Task: estimate the r²SCAN+U result for CeLiFr2I6 [Fm-3m].
Answer: energy above hull (E_hull) 0.0 meV per atom and D_calc 4.91 g cm⁻³

Task: estimate the r²SCAN+U result for TiCo3O8 [P6_3mc].
Answer: energy separation to the next valence band of the same spin 0.00 eV